1. BaPdZnAl (R3m): rMS-RPBEl heat of formation -0.49 eV atom⁻¹
2. Mg2ScPd2 (C2/m): WC heat of formation -0.62 eV atom⁻¹
3. Sc6AlN7 (Immm), -0.8% biaxial strain in the (001) plane: PET-OMAD-S (machine-learned potential) lowest ω_opt(Γ) (< 0 if imaginary) 126.2 cm-1
4. BaGa2Al4 (Cmmm): r2SCAN width of the photon-energy range with hyperbolic dispersion 0.00 eV, mean imaginary part of the interband dielectric function from 800 to 2500 nm 42
5. BaRu2Sb2 (I4/mmm): r2SCAN+rVV10 Ru NQCC (absolute value) 9.00 MHz, highest-frequency Ru NQR line 2.70 MHz, Vzz(Sb) 10.3 ×10²¹ V/m², Sb-site field-gradient asymmetry parameter 0.00, Sb NQCC (absolute value) 136 MHz, highest-frequency Sb NQR line 40.7 MHz
6. Hf14Zr2C9 (R-3m): r2SCAN root mean square Fermi velocity 2.64 10⁵ m/s, plasma frequency for light polarized along a 2.03 eV, plasma frequency along the b axis 2.03 eV, ωp,c 1.79 eV, plasma frequency anisotropy ωp,mid/ωp,min 1.1
7. α-triphosphorus pentanitride (C2/c): r2SCAN energy separation between the two highest valence bands 0.33 eV
8. EuLu2O4 (Pnma): HSE06 calculated bandgap energy 2.06 eV
9. Y2CrN (R-3m), +1.5% biaxial strain in the (0001) plane: SevenNet-l3i5 (machine-learned potential) (remark: without LO-TO splitting) highest phonon wavenumber at q = 0 (without LO–TO splitting) 251 cm-1
10. CoSn4 (P4/mmm): r2SCAN (remark: metallic, and in good metals electrons carry most of the heat) K/G 1.67, speed of longitudinal sound waves 4.02 km s⁻¹, shear-wave speed cs 2.32 km s⁻¹, Debye velocity 2.58 km s⁻¹, Debye characteristic temperature 269 K, minimum phonon thermal conductivity 0.59 W/mK
11. CsNa2VO4 (I-42m): HSE06 calculated bandgap energy 5.18 eV
12. TiNi4Pt (F-43m): r2SCAN stiffness matrix element C11 359 GPa, stiffness matrix element C12 160 GPa, stiffness matrix element C44 116 GPa